Simulation summary

Formula; Space group; Functional; Remark; Result
CrCo2Zn3; Cmmm, No. 65; BEEF-vdW; another spin order may be lower; total spin moment per formula unit 5.05 μB
LuCoC; P4_2/mmc, No. 131; DFT-r2SCAN; other calculations of this phase find no net moment; net moment per formula unit 1.10 μB
monoclinic molybdenum dioxide; -; DFT-r2SCAN; -; net moment 0.00 μB/formula unit
Sc2In4O9; P-3c1, No. 165; r²SCANh; -; net magnetic moment 0.00 μB per formula unit
CrPTe3; C2/m; rev-vdW-DF2; other calculations of this phase find no net moment; magnetic moment 2.74 μB per formula unit
TiWO5; P4/n, No. 85; r²SCAN+U+rVV10; -; total magnetic moment per formula unit 0.00 μ_B
Ni2MnGa; Fm-3m; TPSS; -; net moment 4.10 μB/formula unit
InAs3O6; P-1, No. 2; DFT-HSE06; -; magnetic moment 0.00 μB/formula unit